Simulation summary

Q: What does LAK give for tetragonal NiCu2AuSn2 (I4mm)?
A: The volume of the unit cell is 207.8 Å³ and the number of formula units Z is 2.